a learned potential, on a structure that the potential relaxed and DFT didn't gives tetragonal Nb$_3$As$_2$Se$_4$S (I-42m) a volume of the MLFF-optimized structure without DFT optimization of 18.31 Å^3/atom, an E$_f$ (MLIP energy and geometry, not DFT-relaxed) of -0.826 eV per atom and a ML-potential decomposition energy (negative if stable, structure relaxed by the potential and not by DFT) of 43 meV/atom. a learned potential, on a structure that the potential relaxed and DFT didn't gives orthorhombic FeBiPbS$_4$ (Pnma) a volume of the MLFF-optimized structure without DFT optimization of 24.18 Å^3/atom, an E$_f$ (MLIP energy and geometry, not DFT-relaxed) of -0.290 eV per atom and a ML-potential decomposition energy (negative if stable, structure relaxed by the potential and not by DFT) of 186 meV/atom.